Simulation summary

Y3Fe2Mg in P4/mmm | PBEsol | unit cell volume: 128.3 Å³ | number of atoms in the cell: 6